WC-type TaC (P-6m2) by BLYP → unit cell volume 24.04 Å³, number of atoms in the cell 2
AlGa2SbAs2 (P3m1) by DFT (PBEsol) → unit cell volume (6 atoms) 149.2 Å³
MnGa3Nb11WO36 (P1) by r2SCANh → unit cell volume (Z = 1) 611.5 Å³
SnSiC2 (P3m1) by DFT (PBE) → unit cell volume 107.0 Å³, number of atoms in the cell 8, volume per atom 13.38 Å³
IrZnSn (P4/nmm) by DFT (r2SCAN) → conventional cell volume (Z = 2) 107.6 Å³
InAl4P2As3 (Imm2) by DFT (PBEsol) → cell volume (20 atoms) 456.0 Å³, volume per atom 22.80 Å³
NdIr2PtB2 (Cmmm) by r2SCAN+rVV10 → unit cell volume 166.2 Å³, number of formula units Z 2
Zn2AlO2N (Imm2) by hybrid DFT (HSE06) → unit cell volume 136.2 Å³, number of formula units Z 2, volume per atom 11.35 Å³
Sr2HfS4 (Pbca) by r2SCAN+rVV10 → cell volume (Z = 4) 717.9 Å³, volume per atom 25.64 Å³
Rb8PaO6 (R-3) by r2SCAN+rVV10 → conventional cell volume (hexagonal axes, Z = 3) 1348 Å³
Hg6STe5 (P3m1) by PET-MAD-S 1.6 (machine-learned potential) → unit cell volume (12 atoms) 408.1 Å³, volume per atom 34.01 Å³
Li2CdSnSe4 (I-42m) by DFT (PBEsol) → unit cell volume 408.3 Å³, number of atoms in the cell 16
In2GaB2AlAs6 (Cm) by DFT (LDA) → unit-cell volume 488.6 Å³, number of atoms in the cell 24
KNb3O8 (Cmcm) by AM05 → unit cell volume (Z = 4) 732.5 Å³
TlZrF5 (P21/c) by r2SCAN+rVV10 → unit cell volume 408.5 Å³, number of formula units Z 4
Ni13In9 (C2/m) by DFT (r2SCAN) → volume of the unit cell (44 atoms) 637.6 Å³, volume per atom 14.49 Å³
MgLa2HfO6 (R-3) by hybrid DFT (HSE06) → volume of the conventional unit cell (hexagonal axes) 388.6 Å³, number of formula units Z 3, volume per atom 12.95 Å³
HfTiBS (R3m) by vdW-DF3-opt1 → unit cell volume (hexagonal axes) 171.4 Å³, number of formula units Z 3
SrNdCrO4 (I4mm) by PET-OMat-S (machine-learned potential) → unit cell volume 188.7 Å³, number of atoms in the cell 14
SbBO3 (I41) by DFT (PBE) → cell volume V (40 atoms) 1595 Å³
WSi5C6 (P3m1) by PET-MAD-S 1.6 (machine-learned potential) → volume of the conventional unit cell (12 atoms) 128.5 Å³
AlSb (P4/mmm) by PET-OMat-S (machine-learned potential) → unit cell volume 103.6 Å³, number of formula units Z 2
PtCuAl (Imma) by EAM (force field) (remark: doubtful: it relaxed to a cell whose proportions differ from the given one's by over 8%) → unit cell volume 163.3 Å³, number of formula units Z 4
Cu2CdSnTe4 (P1) by DFT (PBEsol) (remark: doubtful: it relaxed to a cell whose proportions differ from the given one's by over 8%) → unit cell volume (Z = 2) 471.7 Å³, volume per atom 29.48 Å³
Ta2As2SO (P-1) by MACE-MPA-0 (machine-learned potential) (remark: doubtful: it relaxed to a cell whose proportions differ from the given one's by over 8%) → cell volume V (Z = 2) 209.2 Å³
Nd2O2S (P-3m1) by DFT (PBEsol) → unit cell volume (Z = 1) 85.83 Å³
TiB4 (Immm) by DFT (PBE) → unit cell volume 85.90 Å³, number of atoms in the cell 10
cubic perovskite SrFeO3 by PET-OMat-S (machine-learned potential) → unit cell volume (5 atoms) 59.46 Å³
Li2SiO3 (Cmc21) by BLYP → volume of the unit cell 247.2 Å³, number of atoms in the cell 24, volume per atom 10.30 Å³
AgAuCuTaTe4 (P222) by PET-MAD-S 1.6 (machine-learned potential) → unit cell volume 241.7 Å³, number of formula units Z 1
MnFe4F15 (C2) by r2SCAN+U → unit cell volume (Z = 4) 1008 Å³
Sc2BiSe (Pmmn) by hybrid DFT (HSE06) → cell volume (8 atoms) 187.5 Å³, volume per atom 23.43 Å³